DFT results

Q: What does r2SCAN give for tau-Mo2Co21B6?
A: The vibrational contribution to the entropy at 50 K is 20 J/(mol K), the vibrational contribution to the entropy at 100 K is 133 J/(mol K), the vibrational contribution to the entropy at 200 K is 409 J/(mol K), the vibrational contribution to the entropy at 298 K is 632 J/(mol K), the vibrational contribution to the entropy at 600 K is 1090 J/(mol K) and the vibrational contribution to the entropy at 1000 K is 1447 J/(mol K).

Q: What does r2SCAN give for monoclinic ZnSnGe2O6 (space group C2/c, No. 15)?
A: The vibrational contribution to the entropy at 50 K is 26 J/(mol K), the vibrational contribution to the entropy at 100 K is 73 J/(mol K), the vibrational contribution to the entropy at 200 K is 161 J/(mol K), the vibrational contribution to the entropy at 298 K is 231 J/(mol K), the vibrational contribution to the entropy at 600 K is 379 J/(mol K) and the vibrational contribution to the entropy at 1000 K is 499 J/(mol K).

Q: What does r2SCAN give for tetragonal La2CoNi3Ge4 (space group P-4m2, No. 115)?
A: The ΔE_hull is 9 meV per atom, the cohesive energy Ec is 4.87 eV per atom, the electronic DOS g(EF) is 0.56 per eV per atom, the unenhanced Sommerfeld coefficient γ is 13.2 mJ/(mol K²) and the volumetric mass density is 7.79 g/cm3.

Q: What does r2SCAN give for hexagonal ZrCoP (space group P63/mmc, No. 194)?
A: The ΔE_hull is 55 meV per atom, the cohesive energy Ec is 5.69 eV per atom, the electronic DOS g(EF) is 0.62 per eV per atom, the unenhanced Sommerfeld coefficient γ is 4.38 mJ/(mol K²) and the volumetric mass density is 6.86 g/cm3.